DFT results

| formula | symmetry | method | remark | result |
|---|---|---|---|---|
| Zn₂KBO₃Cl₂ | R32 | PET-OMat-S (machine-learned potential) | - | unit cell volume (hexagonal axes) 582.7 Å³; number of formula units Z 3; volume per atom 21.58 Å³ |
| YSiGeTaO₈ | I-4m2 | PBEsol | - | unit cell volume (Z = 2) 274.5 Å³ |
| NbTa2Mo | Fm-3m | rSCAN | - | unit cell volume (Z = 4) 275.6 Å³ |
| VO(SO4) | P21/c | r²SCAN | - | unit cell volume (Z = 4) 313.3 Å³; volume per atom 11.19 Å³ |
| WScSr₂S₃O₃ | Cm | r²SCAN+D3(BJ)-ATM | - | unit cell volume 354.4 Å³; number of atoms in the cell 20 |
| WOF₄ | P-1 | PBE | it relaxed far from the starting structure | unit cell volume (24 atoms) 479.5 Å³ |
| Ba2HgGe | Fm-3m | r²SCAN | - | unit cell volume 548.6 Å³; number of atoms in the cell 16; volume per atom 34.28 Å³ |
| Ni₆ZrHfB | P4mm | PBE | - | unit cell volume (Z = 1) 111.6 Å³ |